Simulation summary

crystal, space group, system, functional, result, observed
Sc4SbTe3, I4/mmm, -, r2SCAN+rVV10, modulus of rigidity 37 GPa; Young's modulus (Y) 95 GPa, -
trigonal MnCo₃Ge₂, P3̄m1, -, r2SCAN meta-GGA, modulus of rigidity 66 GPa, -
hexagonal Sc₆CoSe₂, P6̄2m, -, r2SCAN meta-GGA, modulus of rigidity 45.0 GPa; Young's modulus (Y) 113 GPa; transverse contraction ratio 0.26; volumetric mass density 4.58 g/cc; K 78.2 GPa; Ranganathan–Ostoja-Starzewski anisotropy index 0.37, -
MnRu3Al4, I4/mmm, -, r2SCAN meta-GGA, modulus of rigidity 120 GPa; Young's modulus (Y) 296 GPa; transverse contraction ratio 0.23; volumetric mass density 7.19 g/cc; K 185 GPa; Ranganathan–Ostoja-Starzewski anisotropy index 0.19, -
MgZrIr2, Fm-3m, -, r2SCAN meta-GGA, modulus of rigidity 94.4 GPa; Young's modulus (Y) 244 GPa; transverse contraction ratio 0.29; volumetric mass density 12.8 g/cc; K 194 GPa; Ranganathan–Ostoja-Starzewski anisotropy index 0.17, -
rhombohedral Na₂Sn(BO₃)₂, R3̄, -, r2SCAN meta-GGA, modulus of rigidity 50.5 GPa; Young's modulus (Y) 129 GPa; transverse contraction ratio 0.27; volumetric mass density 3.96 g/cc; K 90.9 GPa; Ranganathan–Ostoja-Starzewski anisotropy index 2.0, -
trigonal Sr₃VSi₂O₈, P3̄m1, -, r2SCAN+U, modulus of rigidity 65.5 GPa; Young's modulus (Y) 164 GPa; transverse contraction ratio 0.25; volumetric mass density 4.57 g/cc; K 109 GPa; Ranganathan–Ostoja-Starzewski anisotropy index 0.52, -
Nb, Cccm, -, r2SCAN meta-GGA, modulus of rigidity 25.4 GPa; Young's modulus (Y) 72.7 GPa; transverse contraction ratio 0.43; volumetric mass density 8.34 g/cc; K 170 GPa; Ranganathan–Ostoja-Starzewski anisotropy index 1.2, "Nb (Im-3m): Poisson's ratio = 0.397 (293 K, isotropic aggregate), density = 8.55 g/cm³ (298 K); Nb (bcc, Im-3m): shear modulus = 37.5 GPa, Young's modulus = 105 GPa (298 K), bulk modulus = 171 GPa"
C2H4N3O4PZn, Pca21, -, r2SCAN+rVV10, modulus of rigidity 12.5 GPa; Young's modulus (Y) 33.6 GPa; transverse contraction ratio 0.34; volumetric mass density 2.45 g/cc; K 33.2 GPa; Ranganathan–Ostoja-Starzewski anisotropy index 1.9, -
orthorhombic Na₃B₃O₅(OH)₂, Pnma, -, r2SCAN meta-GGA, modulus of rigidity 23.3 GPa; Young's modulus (Y) 61.3 GPa; transverse contraction ratio 0.32; volumetric mass density 2.38 g/cc; K 53.8 GPa; Ranganathan–Ostoja-Starzewski anisotropy index 2.1, -
orthorhombic La₂PdPtGe₄, Amm2, -, r2SCAN meta-GGA, modulus of rigidity 45.5 GPa; Young's modulus (Y) 119 GPa; transverse contraction ratio 0.30; volumetric mass density 8.52 g/cc; K 100 GPa; Ranganathan–Ostoja-Starzewski anisotropy index 0.14, -
tetragonal Pr₇O₈Te₂, I4mm, -, r2SCAN+D4, modulus of rigidity 23 GPa; Young's modulus (Y) 60 GPa, -
trigonal Y₂HfN₃, P3̄m1, -, r2SCAN meta-GGA, modulus of rigidity 151 GPa; Young's modulus (Y) 363 GPa; transverse contraction ratio 0.20; volumetric mass density 8.22 g/cc; K 205 GPa; Ranganathan–Ostoja-Starzewski anisotropy index 0.03, -
fcc thorium, -, ISPIN = 1, r2SCAN meta-GGA, modulus of rigidity 41.5 GPa; Young's modulus (Y) 99.8 GPa, "Th (Fm-3m): shear modulus = 27.6 GPa; Th (fcc, Fm-3m): Young's modulus = 78.6 GPa"
LaCdPO, R-3m, -, r2SCAN meta-GGA, modulus of rigidity 46.1 GPa; Young's modulus (Y) 117 GPa; transverse contraction ratio 0.27; volumetric mass density 6.06 g/cc; K 85.1 GPa; Ranganathan–Ostoja-Starzewski anisotropy index 0.01, -
Nb2Co5Ir, Amm2, -, r2SCAN meta-GGA, modulus of rigidity 101 GPa; Young's modulus (Y) 262 GPa; transverse contraction ratio 0.29; volumetric mass density 11 g/cc; K 206 GPa; Ranganathan–Ostoja-Starzewski anisotropy index 0.12, -
rhombohedral InTi₄Se₈, R3̄m, -, r2SCAN+rVV10, modulus of rigidity 27.4 GPa; Young's modulus (Y) 64.3 GPa; transverse contraction ratio 0.17; volumetric mass density 5.02 g/cc; K 26.5 GPa; Ranganathan–Ostoja-Starzewski anisotropy index 2.0, -
orthorhombic BaCa₂Rh, Cmcm, -, r2SCAN meta-GGA, modulus of rigidity 12.2 GPa; Young's modulus (Y) 30.7 GPa; transverse contraction ratio 0.26; volumetric mass density 3.89 g/cc; K 19.7 GPa; Ranganathan–Ostoja-Starzewski anisotropy index 0.61, -
W2Si, I4/mcm, -, r2SCAN meta-GGA, modulus of rigidity 147 GPa; Young's modulus (Y) 378 GPa; transverse contraction ratio 0.29; volumetric mass density 15.2 g/cc; K 298 GPa; Ranganathan–Ostoja-Starzewski anisotropy index 0.05, -
orthorhombic YMg₆Zn₆, Immm, -, r2SCAN meta-GGA, modulus of rigidity 47.0 GPa; Young's modulus (Y) 113 GPa; transverse contraction ratio 0.20; volumetric mass density 4.40 g/cc; K 61.8 GPa; Ranganathan–Ostoja-Starzewski anisotropy index 0.10, -
tetragonal ZrNi₂Ir, P4/mmm, -, r2SCAN meta-GGA, modulus of rigidity 102 GPa; Young's modulus (Y) 263 GPa; transverse contraction ratio 0.29; volumetric mass density 12 g/cc; K 211 GPa; Ranganathan–Ostoja-Starzewski anisotropy index 0.45, -
monoclinic tungsten dioxide, -, -, r2SCAN+U, modulus of rigidity 105 GPa; Young's modulus (Y) 275 GPa; transverse contraction ratio 0.31; volumetric mass density 10.5 g/cc; K 231 GPa; Ranganathan–Ostoja-Starzewski anisotropy index 2.4, "density = 10.82 g/cm³ (MoO2 type, monoclinic, X-ray)"
hexagonal Li2O2, P63/mmc, -, r2SCAN meta-GGA, modulus of rigidity 58 GPa; Young's modulus (Y) 140 GPa, -
trigonal Y₂Bi₄S₉, P3̄c1, -, r2SCAN+rVV10, modulus of rigidity 20.8 GPa; Young's modulus (Y) 56.6 GPa; transverse contraction ratio 0.36; volumetric mass density 5.45 g/cc; K 68.7 GPa; Ranganathan–Ostoja-Starzewski anisotropy index 0.32, -
tetragonal Y₂AgSb₄, P4̄m2, -, r2SCAN+rVV10, modulus of rigidity 30.2 GPa; Young's modulus (Y) 79.2 GPa; transverse contraction ratio 0.31; volumetric mass density 6.97 g/cc; K 69.1 GPa; Ranganathan–Ostoja-Starzewski anisotropy index 0.46, -
C40 tantalum digermanide, P6₄22, -, r2SCAN meta-GGA, modulus of rigidity 116 GPa; Young's modulus (Y) 282 GPa, -
hexagonal Mg₂Sn₃O₈, P6₃mc, -, r2SCAN+U, modulus of rigidity 63 GPa; Young's modulus (Y) 163 GPa, -
orthorhombic KMoO₂(PO₄), Fddd, -, r2SCAN meta-GGA, modulus of rigidity 20.7 GPa; Young's modulus (Y) 53.6 GPa; transverse contraction ratio 0.29; volumetric mass density 3.26 g/cc; K 39.3 GPa; Ranganathan–Ostoja-Starzewski anisotropy index 1.4, -
tetragonal TiMoN₂, P4/mmm, -, r2SCAN meta-GGA, modulus of rigidity 137 GPa; Young's modulus (Y) 355 GPa; transverse contraction ratio 0.29; volumetric mass density 7.23 g/cc; K 288 GPa; Ranganathan–Ostoja-Starzewski anisotropy index 1.8, -
orthorhombic Y₇Au₂Te₂, Imm2, -, r2SCAN meta-GGA, modulus of rigidity 31.5 GPa; Young's modulus (Y) 81.2 GPa; transverse contraction ratio 0.29; volumetric mass density 6.80 g/cc; K 63.9 GPa; Ranganathan–Ostoja-Starzewski anisotropy index 0.32, -
rhombohedral Sc₂MgO, R3̄m, -, r2SCAN meta-GGA, modulus of rigidity 42 GPa; Young's modulus (Y) 107 GPa, -
tetragonal Ba₂SrCr₂O₆, I4/mmm, -, r2SCAN+U, modulus of rigidity 61.6 GPa; Young's modulus (Y) 157 GPa; transverse contraction ratio 0.27; volumetric mass density 5.76 g/cc; K 112 GPa; Ranganathan–Ostoja-Starzewski anisotropy index 0.69, -